DFT results

r2SCAN+U gives MoO (#131) a crystal density of 6.50 g/cm^3 and an energy above the lowest-energy combination of other phases of 245 meV atom⁻¹.
r2SCAN meta-GGA gives Ba2PbTiO6 (Fm-3m) a crystal density of 7.35 g/cm^3, an energy above the lowest-energy combination of other phases of 5 meV atom⁻¹ and a cohesive energy of 5.52 eV per atom.
r2SCAN+rVV10 predicts that wurtzite-stannite SnHgAg2Se4 has a crystal density of 6.40 g/cm^3, an energy above the lowest-energy combination of other phases of 14 meV atom⁻¹ and a cohesive energy of 2.93 eV per atom. Measurements on SnHgAg2Se4 (Pmn21) find a density of 6.523 g/cm³ (orthorhombic, calculated from X-ray cell).
r2SCAN meta-GGA gives magnesium-copper-gold metallic glass (70 at.% Mg, 28.5 at.% Cu and 1.5 at.% Au) (remark: a learned potential made the glass) a volumetric mass density of 3.41 g/cm^3.
r2SCAN+rVV10 gives RhLuGe2 (#63) (treated as non-magnetic) a crystal density of 9.60 g/cm^3, a cohesive energy of 5.36 eV per atom and an electronic density of states at the Fermi level N(E_F) of 0.362 per eV per atom.
r2SCAN meta-GGA predicts that NbAl2LiN4 (#31) has a crystal density of 3.80 g/cm^3, an energy above the lowest-energy combination of other phases of 82 meV atom⁻¹ and a cohesive energy of 5.60 eV per atom.
r2SCAN meta-GGA predicts that tungsten-nickel metallic glass (67 at.% W and 33 at.% Ni) (remark: a learned potential made the glass; some cells are partly ordered) has a volumetric mass density of 16.5 g/cm^3.
r2SCAN meta-GGA gives RbNdTa2O6 (P1) a crystal density of 7.68 g/cm^3, an energy above the lowest-energy combination of other phases of 82 meV atom⁻¹ and an electronic density of states at the Fermi level N(E_F) of 0.09 per eV per atom.
r2SCAN meta-GGA gives Co2Mg3O7 (#13) a crystal density of 4.43 g/cm^3, an energy above the lowest-energy combination of other phases of 181 meV atom⁻¹ and a cohesive energy of 4.76 eV per atom.
r2SCAN+rVV10 gives a-Pb16.6Ge9.9Bi8.3Nb4.7O60.6 (remark: a learned potential made the glass) a volumetric mass density of 7.08 g/cm^3.
r2SCAN meta-GGA gives Be2Hf (#194) a crystal density of 8.33 g/cm^3, a cohesive energy of 4.86 eV per atom and an electronic density of states at the Fermi level N(E_F) of 0.216 per eV per atom. Experimentally, Be2Hf (P6/mmm) has a density of 8.322 g/cm³ (X-ray density).
r2SCAN meta-GGA predicts that Mo3Si4 (#139) has a crystal density of 6.94 g/cm^3, an energy above the lowest-energy combination of other phases of 34 meV atom⁻¹, a cohesive energy of 5.49 eV per atom and an electronic density of states at the Fermi level N(E_F) of 0.24 per eV per atom.